DFT results

TaRh6Pt2 (C2/m) by DFT-r2SCAN => energy above hull 37 meV/atom, cohesive energy 6.08 eV/atom, states at Fermi level 1.02 per eV per atom, unenhanced Sommerfeld coefficient 21.60 mJ/(mol K²), density 15.21 g/cm³, formation energy with spin-orbit coupling -0.309 eV/atom
Pd4Sb (palladium antimonide) (P-1) by DFT-r2SCAN => energy above hull 6 meV/atom, cohesive energy 4.14 eV/atom, states at Fermi level 0.46 per eV per atom, unenhanced Sommerfeld coefficient 5.40 mJ/(mol K²), density 11.27 g/cm³, formation energy with spin-orbit coupling -0.346 eV/atom
TiBi2 (I4/mcm), (101) surface, 6.7 Å film by PBEsol+DMFT => electronic heat capacity coefficient γ 8.607 mJ/(mol K²)
ZrNiAl-type RuHfP by r²SCAN, harmonic => ratio of the lowest phonon gap's upper edge to its lower (1 if there is no gap) by r2SCAN 1.05, zero-point energy by r2SCAN 37.7 meV per atom, vibrational entropy at 298 K by r2SCAN 91.2 J/(mol K)
D022 Al3Nb (I4/mmm), -2.4% equibiaxial strain in (110) by PBEsol+DMFT => electronic heat capacity coefficient γ 1.496 mJ/(mol K²)
Co2HfSi2 (cobalt hafnium silicide) (I4/mmm) by PBEsol+DMFT => electronic heat capacity coefficient γ 7.330 mJ/(mol K²)
Ti5VC6 (titanium vanadium carbide) (C2/m) by DFT-r2SCAN => energy above hull 6 meV/atom, cohesive energy 7.06 eV/atom, states at Fermi level 0.22 per eV per atom, unenhanced Sommerfeld coefficient 6.4 mJ/(mol K²), density 5.07 g/cm³
NiAuIn4 (P4/mmm) by PET-OMAD-S (machine-learned potential) => mean linear thermal expansion coefficient at 300 K 16.67 10⁻⁶/K, mean Grüneisen parameter at 300 K 2.039, heat capacity at constant pressure at 300 K 149.94 J/(mol K), entropy at 298.15 K 252.90 J/(mol K)
Fe2TaTe3 (P21/m) by r²SCAN+rVV10 => energy above hull 21 meV/atom, cohesive energy 4.52 eV/atom, states at Fermi level 0.20 per eV per atom, unenhanced Sommerfeld coefficient 2.88 mJ/(mol K²), density 7.83 g/cm³, formation energy with spin-orbit coupling -0.228 eV/atom
Hf3AuN (Pm-3m) by DFT-r2SCAN => energy above hull 114 meV/atom, cohesive energy 6.47 eV/atom, states at Fermi level 0.47 per eV per atom, unenhanced Sommerfeld coefficient 5.60 mJ/(mol K²), density 14.71 g/cm³, formation energy with spin-orbit coupling -1.025 eV/atom
MgBeSe2 (I-42d) by DFT-r2SCAN => lowest optical phonon at the zone centre (negative if imaginary) 100.4 cm⁻¹, mean linear thermal expansion coefficient at 300 K 6.555 10⁻⁶/K, mean Grüneisen parameter at 300 K 0.738, heat capacity at constant pressure at 300 K 86.80 J/(mol K), entropy at 298.15 K 108.20 J/(mol K)
Sc3ZrRh4 intermetallic (R-3m) by DFT-r2SCAN => energy above hull 14 meV/atom, cohesive energy 5.95 eV/atom, states at Fermi level 0.66 per eV per atom, unenhanced Sommerfeld coefficient 12.40 mJ/(mol K²), density 7.83 g/cm³